PW91 run on wurtzite beryllia (P6_3mc), at 12 GPa finished: mean electron mass = 0.64 electron masses
DFT (PBEsol) run on CdMgZn2O4 (Pm) finished: mean electron mass = 0.16 electron masses
DFT (LDA) run on SnBiInTe4, ultrathin sheet (remark: doubtful: the gap is so narrow that the bands may be inverted) finished: mean electron mass = 0.24 electron masses
DFT (PBE) run on smithsonite (ZnCO3) (R-3c) finished: mean electron mass = 0.67 electron masses
DFT (PBE) run on Tl2Bi2TeSe3 (Cm) finished: mean electron mass = 0.12 electron masses
BLYP+D3 run on cubic BaF2 (Fm-3m) finished: mean electron mass = 0.49 electron masses
GLLB-SC run on B2NP (I-42d), (110) in-plane biaxial strain of +1.5% (remark: doubtful) finished: mean electron mass = 0.36 electron masses
DFT (PBEsol) run on K2Te (Fm-3m), +1% biaxial strain in the (001) plane finished: mean electron mass = 0.29 electron masses
DFT (r2SCAN) run on lead metaantimonate (P-31m) finished: mean electron mass = 0.41 electron masses
DFT (r2SCAN) run on GaAlN2 (P3m1), under biaxial strain of +2% in the (11-20) plane, other dimensions fixed finished: mean electron mass = 0.23 electron masses
DFT (PBEsol) run on RbO (P6_3/mmc) finished: mean electron mass = 1.26 electron masses
DFT (PBE) run on CdMnS2 (P-3m1) (remark: not the ground state) finished: mean electron mass = 0.84 electron masses
DFT (PBEsol) run on Al3P2As (P3m1) finished: mean electron mass = 0.32 electron masses
DFT (PBEsol) run on Na4MgZn3As4 (I-42m) finished: mean electron mass = 0.06 electron masses
DFT (PBE) run on PbO (R-3) finished: mean electron mass = 0.83 electron masses
DFT (r2SCAN) run on Rb2AgPdCl5 (P4/mmm) finished: mean electron mass = 0.52 electron masses